When the XPS F 1s signal of Sr2Ti2Sb2OF2 [I4/mmm, No. 139] (reference: LiF, in space group 225) is calculated with r2SCAN, the core-level binding energy shift is 4.04 eV, the initial-state BE shift is 5.75 eV and the BE shift due to core-hole screening is -1.71 eV.